VSiC2 [P3m1, trigonal] by GGA-PBEsol => unit cell volume 86.24 Å³, number of atoms in the cell 8
YInO3 [R32, rhombohedral] by LDA => volume of the conventional unit cell (hexagonal axes) 401.2 Å³, number of formula units Z 6, volume per atom 13.37 Å³